DFT results

Fe3GeO4 (#121); r²SCAN (remark: not the ground state); magnetic moment per atom: 1.50 μB/atom
Ca2Ge4AsP3 (#6), [010]–[001] shear strain: +6.75%; HSE06; DOS within ~0.2 eV of EF: 0.054 states/eV per atom
barium cobalt rhenium oxide (Ba4CoRe2O12) (#166); r²SCAN+U and HSE06; high-frequency relative permittivity: 4.57; ionic dielectric constant: 17.5; index of refraction: 2.14; n_max − n_min: 0.045; reflectance R (hν < Eg): 0.131; αel: 34.0 Å³ per formula unit
barium thorium selenide (Ba3ThSe7) (#44); r²SCAN+rVV10; modulus of elasticity in shear: 21.2 GPa; Young modulus: 54.8 GPa; Poisson's ratio ν: 0.29; ρ_calc: 5.73 g/cm³; bulk modulus −V(∂P/∂V): 43.9 GPa; A^U: 0.31
Rh-Fe compound Rh4Fe (#166); LDA; magnetic moment per atom: 0.51 μB/atom
T′-Nd2CuO4 (I4/mmm); r²SCAN; specific heat capacity at constant volume cV (T = 298 K): 0.349 kJ/(kg K)
Y3N2S (#194); r²SCAN; Vzz(N): 0.42 ×10²¹ V/m²; N quadrupolar asymmetry parameter ηQ: 0.00; N quadrupolar coupling constant CQ (absolute value): 0.210 MHz; highest NQR transition frequency for N: 0.157 MHz; Vzz(S): 2.93 ×10²¹ V/m²; S quadrupolar asymmetry parameter ηQ: 0.00
Pt2Mg3 (P-3m1); r²SCAN; incompressibility: 95 GPa